First-principles data

[r²SCAN shifted to the HSE06 gap] Ag2MnGeS4 (I-4): static index of refraction (electronic only) = 2.47, high-frequency dielectric constant = 6.09, n(589 nm) = 2.70, Δn (long-wavelength limit) = 0.026, optical anisotropy Δn (589 nm) = 0.020, photon energy hν at the 1 per micron onset of direct absorption = 2.35 eV
[r²SCAN shifted to the HSE06 gap] Hf3Pt4Bi4 (I-42m): static index of refraction (electronic only) = 4.46, high-frequency dielectric constant = 19.9, n(589 nm) = 4.88, Δn (long-wavelength limit) = 0.168, optical anisotropy Δn (589 nm) = 0.388, photon energy hν at the 1 per micron onset of direct absorption = 0.79 eV